r2SCAN+rVV10 with HSE06 band edges gives substitutional cobalt on the mercury site in BeHg2Te3 in Cmc21 a PL band width W(300 K) for hole capture by the -1 state of 0.22 eV. r2SCAN with HSE06 band edges gives substitutional oxygen on the fluorine site in MgSrF4 in Cmc21 (Wyckoff site 4a, x = 0, y = 0.08, z = 0.57) (remark: further charges may be stable) a free-to-bound emission linewidth at 300 K (electron capture in charge state 0) of 0.85 eV. r2SCAN+rVV10 with HSE06 band edges gives substitutional antimony on the tellurium site in antifluorite K2Te a PL band width W(300 K) for hole capture by the -1 state of 0.33 eV. r2SCAN with HSE06 band edges gives a missing zinc atom in defect chalcopyrite Ga2ZnS4 (remark: further charges may be stable) a free-to-bound emission linewidth at 300 K (electron capture in charge state -1) of 0.32 eV. r2SCAN with HSE06 band edges gives Nb on Ti's site in Ga4TiO8 in C2/m (remark: further charges may be stable) a PL band width W(300 K) for hole capture by the 0 state of 0.64 eV. r2SCAN+rVV10 with HSE06 band edges gives substitutional carbon on the phosphorus site in SnNa2K3P3 in Cmce (site (0, 0.2, 0.41), multiplicity 8, Wyckoff letter f) a PL band width W(300 K) for hole capture by the -1 state of 0.35 eV. r2SCAN with HSE06 band edges gives S vacancy in KAg5S3 in P-62c (site 6h at 0.09 0.87 0.25) (remark: further charges may be stable) a free-to-bound emission linewidth at 300 K (electron capture in charge state +1) of 0.28 eV. r2SCAN with HSE06 band edges gives substitutional fluorine on the oxygen site in WLu6O12 in R-3 (site (0.03, 0.22, 0.4), multiplicity 18, Wyckoff letter f) a PL band width W(300 K) for hole capture by the 0 state of 0.65 eV.